{"compound": "RbTlSe5", "space_group": "Cm", "method": "r2SCAN+rVV10", "K/G": 2.22, "longitudinal wave speed cL [km/s]": 2.66, "shear-wave speed cs [km/s]": 1.41, "mean sound velocity vm [km/s]": 1.58, "Debye temperature [K]": 153, "glass limit of κ_lat [W/(m·K)]": 0.32}
{"compound": "Ca3In3NiSi2", "space_group": "P-62m", "method": "r2SCAN", "3p orbital population per Si atom (occupied states)": 3.6, "silicon 3p band centre (filled states only, Fermi level at zero) [eV]": -1.98}
{"compound": "AlCuSe4Zn2", "space_group": "I-42m", "system": "N_Se, in the growth that favours it most", "method": "r2SCAN with HSE06 band edges", "remark": "further charges may be stable", "E_f(q = 0, EF = E_VBM) [eV]": 2.98, "E_f(q = -1, EF = E_VBM) [eV]": 3.40}
{"compound": "C4MoSi2Ta", "space_group": "P3m1", "system": "at 2 GPa", "method": "r2SCAN", "electronic density of states near the Fermi level (within about 0.2 eV) [states/eV per atom]": 0.391}
{"compound": "AuTiZr", "space_group": "I4mm", "method": "PBEsol", "remark": "without LO-TO splitting", "ω_max(Γ) [1/cm]": 256}
{"compound": "2H-MoSeS", "space_group": "P63mc", "method": "r2SCAN+rVV10", "closest Mo–S contact distance [angstrom]": 2.41, "closest Mo–Se contact distance [angstrom]": 2.52}
{"compound": "Br6CsSrY", "space_group": "P-31c", "method": "r2SCAN with spin–orbit coupling", "hole-band spin splitting [meV]": 0.00, "spin-splitting coefficient αVB [eV Å]": 0.00, "spin-splitting energy ΔE (CB) [meV]": 0.00, "spin-splitting coefficient αCB [eV Å]": 0.00}
{"compound": "actinium oxychloride", "space_group": "P4/nmm", "method": "r2SCAN", "mean on-site force constant Φii of Ac [N/m]": 186, "mean on-site force constant Φii of O [N/m]": 132, "mean on-site force constant Φii of Cl [N/m]": 48}
{"compound": "IrTi6Zn5", "space_group": "Cmmm", "method": "r2SCAN", "elastic modulus c11 [GPa]": 254, "elastic modulus c12 [GPa]": 41.9, "elastic modulus c13 [GPa]": 125, "elastic modulus c22 [GPa]": 255, "elastic modulus c23 [GPa]": 130, "elastic modulus c33 [GPa]": 166}
{"compound": "Mn5MoTa6", "space_group": "Cmmm", "method": "r2SCAN", "average volume per atom [Å3/atom]": 14.6}
{"compound": "Ga2PdRhTi2", "space_group": "P-6m2", "method": "PET-OMAD-S (machine-learned potential)", "lowest Γ-point phonon frequency excluding acoustic modes (imaginary reported as negative) [1/cm]": 34.66}
{"compound": "Cu4MnNi3", "space_group": "C2/m", "method": "r2SCAN", "B0 [GPa]": 174}